At the r2SCAN+rVV10 level, Ge40Se28S32 glass (at.%) (remark: a learned potential made the glass; its conductivities tend to be high) shows a minimum thermal conductivity at 300 K (Cahill-Pohl model) of 0.37 W/(m K), a κ_min (Cahill-Pohl, high-T limit) of 0.38 W/(m K), a longitudinal sound velocity of 2.83 km/s and a transverse acoustic velocity of 1.58 km/s. According to r2SCAN+rVV10, Hf0.57La0.43O0.911N0.583 glass (remark: a learned potential made the glass) has a minimum thermal conductivity at 300 K (Cahill-Pohl model) of 0.76 W/(m K), a κ_min (Cahill-Pohl, high-T limit) of 0.82 W/(m K), a longitudinal sound velocity of 4.47 km/s and a transverse acoustic velocity of 2.27 km/s. At the r2SCAN+rVV10 level, amorphous Si21S58Se21 (remark: a learned potential made the glass; its conductivities tend to be high) shows a minimum thermal conductivity at 300 K (Cahill-Pohl model) of 0.27 W/(m K), a κ_min (Cahill-Pohl, high-T limit) of 0.28 W/(m K), a longitudinal sound velocity of 2.27 km/s and a transverse acoustic velocity of 1.22 km/s. At the r2SCAN+rVV10 level, 80.5In2O3·16.5SnO2·3.1ZnO glass (remark: a learned potential made the glass) shows a minimum thermal conductivity at 300 K (Cahill-Pohl model) of 0.88 W/(m K), a κ_min (Cahill-Pohl, high-T limit) of 0.98 W/(m K), a longitudinal sound velocity of 4.93 km/s and a transverse acoustic velocity of 2.43 km/s. According to r2SCAN+rVV10, Si40C51N9 glass (at.%, mass density 2.881 g cm⁻³) (remark: a learned potential made the glass) has a minimum thermal conductivity at 300 K (Cahill-Pohl model) of 1.7 W/(m K), a κ_min (Cahill-Pohl, high-T limit) of 2.7 W/(m K), a longitudinal sound velocity of 10.7 km/s and a transverse acoustic velocity of 6.47 km/s. According to r2SCAN+rVV10, Ge27As43Te30 glass (at.%) (remark: a learned potential made the glass; its conductivities tend to be high) has a minimum thermal conductivity at 300 K (Cahill-Pohl model) of 0.32 W/(m K), a κ_min (Cahill-Pohl, high-T limit) of 0.33 W/(m K), a longitudinal sound velocity of 2.63 km/s and a transverse acoustic velocity of 1.46 km/s. According to r2SCAN+rVV10, (SnO2)0.837(Al2O3)0.163 glass (remark: a learned potential made the glass) has a minimum thermal conductivity at 300 K (Cahill-Pohl model) of 1.1 W/(m K), a κ_min (Cahill-Pohl, high-T limit) of 1.2 W/(m K), a longitudinal sound velocity of 5.67 km/s and a transverse acoustic velocity of 2.97 km/s. At the r2SCAN+rVV10 level, amorphous Ge16Te63Se21 (remark: a learned potential made the glass; its conductivities tend to be high) shows a minimum thermal conductivity at 300 K (Cahill-Pohl model) of 0.23 W/(m K), a κ_min (Cahill-Pohl, high-T limit) of 0.23 W/(m K), a longitudinal sound velocity of 2.10 km/s and a transverse acoustic velocity of 1.12 km/s. According to r2SCAN+rVV10, Ge20Sb12Se68 glass (at.%) (remark: a learned potential made the glass; its conductivities tend to be high) has a minimum thermal conductivity at 300 K (Cahill-Pohl model) of 0.25 W/(m K), a κ_min (Cahill-Pohl, high-T limit) of 0.25 W/(m K), a longitudinal sound velocity of 2.16 km/s and a transverse acoustic velocity of 1.17 km/s. At the r2SCAN+rVV10 level, amorphous Hf67Al27Zr6 oxide (remark: a learned potential made the glass) shows a minimum thermal conductivity at 300 K (Cahill-Pohl model) of 1.0 W/(m K), a κ_min (Cahill-Pohl, high-T limit) of 1.1 W/(m K), a longitudinal sound velocity of 5.14 km/s and a transverse acoustic velocity of 2.68 km/s. According to r2SCAN+rVV10, Ge33As9Te58 glass (at.%) (remark: a learned potential made the glass; its conductivities tend to be high) has a minimum thermal conductivity at 300 K (Cahill-Pohl model) of 0.28 W/(m K), a κ_min (Cahill-Pohl, high-T limit) of 0.28 W/(m K), a longitudinal sound velocity of 2.46 km/s and a transverse acoustic velocity of 1.35 km/s. At the r2SCAN+rVV10 level, amorphous Si72Al28 oxynitride with 51% N (remark: a learned potential made the glass) shows a minimum thermal conductivity at 300 K (Cahill-Pohl model) of 1.5 W/(m K), a κ_min (Cahill-Pohl, high-T limit) of 2.0 W/(m K), a longitudinal sound velocity of 8.64 km/s and a transverse acoustic velocity of 4.98 km/s. At the r2SCAN+rVV10 level, (ZrO2)0.695(TiO2)0.235(Bi2O3)0.07 glass (remark: a learned potential made the glass) shows a minimum thermal conductivity at 300 K (Cahill-Pohl model) of 1.0 W/(m K), a κ_min (Cahill-Pohl, high-T limit) of 1.1 W/(m K), a longitudinal sound velocity of 5.53 km/s and a transverse acoustic velocity of 2.82 km/s.